{"formula": "Cs2KIrCl6", "sg": "Fm-3m", "xc": "r²SCAN+rVV10", "splitting of the top two valence bands [eV]": 0.00}
{"formula": "intermetallic Ni2AuGa", "sg": "P4/mmm, no. 123", "xc": "HISS", "remark": "without LO-TO splitting", "highest phonon wavenumber at q = 0 (without LO–TO splitting) [cm-1]": 247}
{"formula": "intermetallic BaIrGa6", "sg": "P4/mmm, no. 123", "xc": "DFT-r2SCAN", "heat of formation [eV atom⁻¹]": -0.48}
{"formula": "Cu2PO4", "sg": "P-1, no. 2", "case": "temperature: 300 K", "xc": "DFT-r2SCAN", "median heat-carrier speed in the least thermally conductive direction [km s⁻¹]": 0.98}
{"formula": "intermetallic MgLaPt2Al2", "sg": "P-3m1, no. 164", "xc": "DFT-r2SCAN", "ρ0 × λ (∥ c) [10⁻¹⁶ Ω m²]": 32.35}
{"formula": "NiSbBO5", "sg": "C2/c", "xc": "r²SCAN+U", "fractional change in magnetic moment per fractional change in volume": -0.03, "inverse volume compressibility [GPa]": 156}
{"formula": "intermetallic Ba4RhPd", "sg": "P21/c, no. 14", "xc": "DFT-r2SCAN", "bulk resistivity times mean free path along the axis where the product is largest [×10⁻¹⁶ Ω m²]": 58.1, "current spin polarization [%]": -14}
{"formula": "TlBi3F10 (thallium bismuth fluoride)", "sg": "Fm-3m, no. 225", "xc": "DFT-r2SCAN", "me* [m_0]": 0.97}
{"formula": "Ba2ZrIrO6 (barium zirconium iridium oxide)", "sg": "Fm-3m, no. 225", "xc": "DFT-r2SCAN", "imaginary part of the interband dielectric function at 3 eV": 1.6, "imaginary part of the interband dielectric function at 5 eV": 2.3}
{"formula": "K2BaCd2S4 (potassium barium cadmium sulfide)", "sg": "C2/m, no. 12", "xc": "DFT-r2SCAN", "me* [m_0]": 0.32}
{"formula": "dipotassium ditungstate", "sg": "P21/c, no. 14", "xc": "r²SCANh", "remark": "without LO-TO splitting", "highest phonon wavenumber at q = 0 (without LO–TO splitting) [cm-1]": 937}
{"formula": "intermetallic Ir3Pd5", "sg": "C2/c, no. 15", "xc": "DFT-r2SCAN", "computed band gap Eg [eV]": 0.00}
{"formula": "C6H5FN2O", "sg": "P21/c, no. 14", "xc": "DFT-HSE06", "computed smallest direct gap [eV]": 3.73, "computed band gap with SOC [eV]": 3.73}
{"formula": "Ce3NiSiS7", "sg": "P63", "xc": "DFT-r2SCAN", "Ce local moment [μB]": 0.90, "Ni local moment [μB]": -0.69}
{"formula": "Sc4InGeC2", "sg": "P-6m2", "xc": "DFT (LDA)", "density of states N(E) averaged over approximately EF ± 0.2 eV [states/eV per atom]": 0.513}
{"formula": "TaOI2Cl", "sg": "C2/m, no. 12", "xc": "r²SCAN+rVV10", "me* [m_0]": 3.60}
{"formula": "lanthanum phosphinate", "sg": "P-1, no. 2", "xc": "DFT-r2SCAN", "remark": "without LO-TO splitting", "highest phonon wavenumber at q = 0 (without LO–TO splitting) [cm-1]": 2482}
{"formula": "Ca2Fe12As7 (calcium iron arsenide)", "sg": "Pm, no. 6", "xc": "DFT-r2SCAN", "magnetic moment [μ_B/atom]": 0.00}
{"formula": "glassy Ta0.4Al0.31Hf0.29O2.045", "xc": "r²SCAN+rVV10", "remark": "a learned potential made the glass", "vibrational specific heat (harmonic, T = 500 K) [J/(g K)]": 0.400, "vibrational specific heat (harmonic, T = 600 K) [J/(g K)]": 0.416}
{"formula": "Cs2ErInBr6", "sg": "Fm-3m", "xc": "HSE06 under pressure (with r²SCAN+rVV10's cells and pressures)", "remark": "4f levels left out", "derivative of the minimum direct HSE06 bandgap with respect to ln V [eV]": 5.45}
{"formula": "KYP2S7", "sg": "P21/c", "xc": "DFT-r2SCAN", "average volume per atom [Å³ per atom]": 24.4}
{"formula": "GaN(10-10) with an AuGa overlayer", "xc": "r²SCAN with HSE06 band edges", "remark": "this method failed its lab check", "ΦBn [eV]": 1.03, "ΦBp [eV]": 2.13}
{"formula": "PtSnSe", "sg": "Pca21", "case": "(100) surface, ending in SnSe over 2 Pt", "xc": "DFT-r2SCAN", "mean in-plane tensile surface stress [N/m]": -0.5}
{"formula": "Ca2Zr3O8", "sg": "C2/m", "xc": "G0W0 with spin-orbit coupling", "computed band gap Eg [eV]": 6.15}
{"formula": "Lu3B5O12", "sg": "Pmna, no. 53", "case": "point defect C_O, 4g (0.25, 0.66, 0.25), in the defect's most favourable growth limit", "xc": "r²SCAN with HSE06 band edges", "remark": "further charges may be stable", "defect formation energy ΔHD,q (q = -2, EF = EV) [eV]": 12.31}
{"formula": "Zr5MoN6 (zirconium molybdenum nitride)", "sg": "C2/m, no. 12", "xc": "DFT-r2SCAN", "bulk resistivity times mean free path along the axis where the product is largest [×10⁻¹⁶ Ω m²]": 13.7}
{"formula": "carborundum", "sg": "P3m1, no. 156", "case": "point defect Si_i, under the most favorable growth conditions for the defect", "xc": "r²SCAN with HSE06 band edges", "remark": "further charges may be stable", "defect formation energy at mid-gap [eV]": 7.58}
{"formula": "Y6RhTe2 (yttrium rhodium telluride)", "sg": "Pnma, no. 62", "xc": "r²SCAN+rVV10", "magnetic moment [μ_B/atom]": 0.02}
{"formula": "CaSn2S3 (calcium tin sulfide)", "sg": "P-3m1, no. 164", "xc": "DFT-r2SCAN", "E_above_hull [meV atom⁻¹]": 101, "cohesive energy [eV atom⁻¹]": 3.96, "D_calc [g cm⁻³]": 4.23, "formation enthalpy with spin-orbit coupling [eV atom⁻¹]": -1.035}
{"formula": "TiV7O12", "sg": "P1", "xc": "DFT-r2SCAN", "computed band gap Eg [eV]": 0.09}
{"formula": "Y2NS", "sg": "R3m, no. 160", "xc": "DFT-r2SCAN", "density of states at the Fermi energy [per eV per atom]": 0.26}
{"formula": "intermetallic Rh5Ru", "sg": "P4/mmm, no. 123", "xc": "PET-OMAD-S (machine-learned potential)", "lowest zone-center optical phonon frequency (negative if imaginary) [cm-1]": 100.5}